DFT results

Compound & Symmetry & Case & Method & Remark & Result \\
\hline
CNNaS & Pnma & electrons as charge carriers & r2SCAN+SOC & - & maximum PF/τ at 300 K 18 ×10¹⁰ W/(m K² s); maximum PF/τ at 600 K 42 ×10¹⁰ W/(m K² s); maximum PF/τ at 900 K 54 ×10¹⁰ W/(m K² s) \\
double half-Heusler InNi$_{2}$SbTi$_{2}$ & - & electrons as charge carriers & r2SCAN+SOC & The undoped crystal's own electrons and holes change the coefficient by 10 μV/K or more up to 10¹⁹ per cm³ at 600 K and up to 10²⁰ at 900 K, and the second set's often at heavier doping and lower temperature too. Those values hang on the gap, and on giving electrons and holes the same relaxation time. HSE06 gives these bands a gap of 0.60 eV & maximum PF/τ at 300 K 15 ×10¹⁰ W/(m K² s); maximum PF/τ at 600 K 36 ×10¹⁰ W/(m K² s); maximum PF/τ at 900 K 56 ×10¹⁰ W/(m K² s) \\
As$_{2}$SSe$_{2}$ & C2/m & electrons as charge carriers & r2SCAN+SOC & The undoped crystal's own electrons and holes change the coefficient by 10 μV/K or more up to 10¹⁸ per cm³ at 900 K, and the second set's often at heavier doping and lower temperature too. Those values hang on the gap, and on giving electrons and holes the same relaxation time. r2SCAN usually makes a gap too narrow. HSE06 gives these bands a gap of 1.18 eV & maximum PF/τ at 300 K 6.5 ×10¹⁰ W/(m K² s); maximum PF/τ at 600 K 18 ×10¹⁰ W/(m K² s); maximum PF/τ at 900 K 30 ×10¹⁰ W/(m K² s) \\
Bi$_{2}$S$_{5}$Te & Cmcm & electrons as charge carriers & r2SCAN+SOC & The undoped crystal's own electrons and holes change the coefficient by 10 μV/K or more up to 10¹⁹ per cm³ at 600 K and up to 10¹⁹ at 900 K, and the second set's often at heavier doping and lower temperature too. Those values hang on the gap, and on giving electrons and holes the same relaxation time. r2SCAN usually makes a gap too narrow. HSE06 gives these bands a gap of 0.59 eV & maximum PF/τ at 300 K 15 ×10¹⁰ W/(m K² s); maximum PF/τ at 600 K 30 ×10¹⁰ W/(m K² s); maximum PF/τ at 900 K 44 ×10¹⁰ W/(m K² s) \\
SrGe2O5 & C2/c & electrons & r2SCAN+SOC & - & maximum PF/τ at 300 K 2.4 ×10¹⁰ W/(m K² s); maximum PF/τ at 600 K 6.7 ×10¹⁰ W/(m K² s); maximum PF/τ at 900 K 12 ×10¹⁰ W/(m K² s) \\
AgCs$_{2}$S$_{4}$Ta & Fddd & p-type transport & r2SCAN+SOC & - & maximum PF/τ at 300 K 16 ×10¹⁰ W/(m K² s); maximum PF/τ at 600 K 27 ×10¹⁰ W/(m K² s); maximum PF/τ at 900 K 35 ×10¹⁰ W/(m K² s) \\
Ag2BeGeO4 & I-4 & electrons & r2SCAN+SOC & The undoped crystal's own electrons and holes change the coefficient by 10 μV/K or more up to 10¹⁸ per cm³ at 900 K, and the second set's often at heavier doping and lower temperature too. Those values hang on the gap, and on giving electrons and holes the same relaxation time. r2SCAN usually makes a gap too narrow. HSE06 gives these bands a gap of 2.16 eV & maximum PF/τ at 300 K 2.4 ×10¹⁰ W/(m K² s); maximum PF/τ at 600 K 6.5 ×10¹⁰ W/(m K² s); maximum PF/τ at 900 K 12 ×10¹⁰ W/(m K² s) \\
PdSe$_{2}$Tl$_{2}$ & Pbam & electrons as charge carriers & HSE06+SOC & - & highest power factor normalised by the relaxation time at 300 K with a Seebeck coefficient of magnitude no less than 100 microvolts per K 30 ×10¹⁰ W/(m K² s) \\
Al7BN8 & Cm & electrons & r2SCAN+SOC & - & highest power factor normalised by the relaxation time at 900 K with a Seebeck coefficient of magnitude no less than 100 microvolts per K 15 ×10¹⁰ W/(m K² s) \\
RuSSb & P2$_{1}$/c & electrons as charge carriers & r2SCAN+SOC & The undoped crystal's own electrons and holes change the coefficient by 10 μV/K or more up to 10¹⁹ per cm³ at 900 K, and the second set's often at heavier doping and lower temperature too. Those values hang on the gap, and on giving electrons and holes the same relaxation time. r2SCAN usually makes a gap too narrow. HSE06 gives these bands a gap of 1.49 eV & maximum PF/τ at 300 K 19 ×10¹⁰ W/(m K² s); maximum PF/τ at 600 K 40 ×10¹⁰ W/(m K² s); maximum PF/τ at 900 K 52 ×10¹⁰ W/(m K² s) \\
Bi$_{7}$O$_{18}$Ta$_{3}$ & C2/m & electrons as charge carriers & r2SCAN+SOC & - & maximum PF/τ at 300 K 6.5 ×10¹⁰ W/(m K² s); maximum PF/τ at 600 K 7.1 ×10¹⁰ W/(m K² s); maximum PF/τ at 900 K 7.1 ×10¹⁰ W/(m K² s) \\
AuKTe & P6$_{3}$/mmc & electrons as charge carriers & r2SCAN+SOC & The undoped crystal's own electrons and holes change the coefficient by 10 μV/K or more up to 10¹⁹ per cm³ at 300 K, up to 10¹⁹ at 600 K and up to 10²⁰ at 900 K, and the second set's often at heavier doping and lower temperature too. Those values hang on the overlap, and on giving electrons and holes the same relaxation time. r2SCAN can close a real gap & maximum PF/τ at 300 K 3.5 ×10¹⁰ W/(m K² s); maximum PF/τ at 600 K 9.0 ×10¹⁰ W/(m K² s); maximum PF/τ at 900 K 13 ×10¹⁰ W/(m K² s) \\